DFT results

r²SCAN+rVV10 run on Ca4Rh2CuZn intermetallic (P-6m2, no. 187) finished: principal EFG component Vzz at the Cu site = 1.71 ×10²¹ V/m², ηQ(Cu) = 0.00, unsigned quadrupole coupling constant (QCC) of Cu = 9.08 MHz, highest NQR transition frequency for Cu = 4.54 MHz, principal EFG component Vzz at the Zn site = 7.69 ×10²¹ V/m², ηQ(Zn) = 0.00
r2SCAN run on orthorhombic MgGeN2 (Pna21) finished: pressure derivative of the band gap = 44.1 meV/GPa, theoretical slope of Eg versus the natural logarithm of volume = -7.16 eV, theoretical direct-gap volume deformation potential aV = -7.16 eV, bulk modulus (K) = 162 GPa
r2SCAN run on Sc4Mg3Co2 intermetallic (P2/m, no. 10) finished: average net Bader charge per Sc atom = 1.20 e, average net Bader charge per Mg atom = 0.12 e, average net Bader charge per Co atom = -2.56 e
r2SCAN run on BaZn3In2O7 (barium zinc indium oxide) (P6_3mc, no. 186) finished: principal EFG component Vzz at the Ba site = -2.68 ×10²¹ V/m², ηQ(Ba) = 0.00, unsigned quadrupole coupling constant (QCC) of Ba = 15.3 MHz, highest NQR transition frequency for Ba = 7.64 MHz, principal EFG component Vzz at the Zn site = -4.17 ×10²¹ V/m², ηQ(Zn) = 0.94
r2SCAN run on PrAlSi2 (praseodymium aluminum silicide) (P-3m1, no. 164) finished: unscreened plasma frequency = 3.81 eV, Fermi velocity vF (rms) = 6.75 ×10⁵ m/s, ρ0 × λ = 25.3 ×10⁻¹⁶ Ω m², smallest principal plasma frequency = 1.84 eV, maximum plasma frequency = 4.48 eV, resistivity scaling figure of merit ρλ for the best axis = 18.5 ×10⁻¹⁶ Ω m²
PBEsol run on Mg4ZnSn3 intermetallic (P4/mmm, no. 123), (110) surface plane, thickness t = 4.5 Å (remark: doubtful) finished: electronic density of states near the Fermi level (within about 0.2 eV) = 0.443 states/eV per atom
r²SCAN+rVV10 run on TlGdSeS (R3m, no. 160) finished: magnetic moment = 0.00 μB per atom
r2SCAN run on V12Ga3Sb (Pmmm), 121Sb Mössbauer spectrum finished: Sb isomer shift δ (vs. InSb) = 3.31 mm/s, Sb quadrupole coupling constant = -1.20 mm/s, principal EFG component Vzz at the Sb site = 2.74 ×10²¹ V/m², ηQ(Sb) = 0.23
PET-OMAD-S (machine-learned potential) run on Rb2TlKH4 (rubidium thallium potassium hydride) (Cmmm, no. 65) finished: polycrystalline shear modulus in the Voigt-Reuss-Hill approximation = 10.13 GPa, polycrystalline Young's modulus (Hill) = 24.98 GPa, Poisson's ratio (Hill) = 0.233, isotropic aggregate VP = 2.747 km/s, transverse sound velocity vt of the polycrystalline aggregate = 1.620 km/s, ΘD (elastic) = 189.3 K
r2SCAN run on In8Ga3Bi2 intermetallic (C2/m, no. 12) finished: unscreened plasma frequency = 5.48 eV, Fermi velocity vF (rms) = 8.62 ×10⁵ m/s, ρ0 × λ = 15.2 ×10⁻¹⁶ Ω m², smallest principal plasma frequency = 5.24 eV, maximum plasma frequency = 5.86 eV, resistivity scaling figure of merit ρλ for the best axis = 13.9 ×10⁻¹⁶ Ω m²
HSE06 run on Pt3Ni4Cu (I4/mmm), at 10 GPa finished: theoretical bandgap = 0.00 eV
MACE-MPA-0 (machine-learned potential) run on RbScCdBr6 (P312) finished: cell volume per atom = 39.0 Å³ per atom
r2SCAN run on FeNi3Pt intermetallic (P-1, no. 2) finished: rigidity modulus = 83.9 GPa, E = 223 GPa, ν = 0.33, theoretical density = 11.9 g cm⁻³, bulk modulus (K) = 213 GPa, universal anisotropic index = 0.88
r2SCAN run on RbErP2O7 (P2_1/c, no. 14) finished: rigidity modulus = 26.4 GPa, E = 64.2 GPa, ν = 0.21, theoretical density = 4.05 g cm⁻³, bulk modulus (K) = 35.2 GPa, universal anisotropic index = 1.6
HSE06 run on wurtzite GaN, (F_i–Be_Ga) defect complex (remark: Be_Ga–F_i can rearrange into a lower defect; shallow levels aren't counted) finished: most negative thermodynamically stable charge state = -2 e
r²SCAN+rVV10 shifted to the HSE06 gap run on K2ErSbTe4 (P2/m) finished: refractive index approximately perpendicular to (001) at a wavelength of 589 nm = 3.16, refractive index at 589 nm for light polarized at 3° to a = 4.28, index of refraction along b at a wavelength of 589 nm = 4.36